Calculated properties

MS0 run on BaCaMg6La4 (I4/mmm, tetragonal) finished: average volume per atom = 32.7 A^3/atom